First-principles data

| Crystal | Space group | Functional | Remark | Result | measured |
|---|---|---|---|---|---|
| glassy BSiYON (15.9 at.% B, 13.7 at.% Si, 13.3 at.% Y, 28.5 at.% O and 28.5 at.% N) | - | r2SCAN+rVV10 | a learned potential made the glass | longitudinal speed of sound 6.49 km/s; transverse speed of sound 3.47 km/s | - |
| PrNi5 | P6/mmm | r2SCAN+D3 | - | longitudinal speed of sound 5.37 km/s; transverse speed of sound 2.85 km/s; Debye temperature 395 K | Debye temperature 230 K (hexagonal) |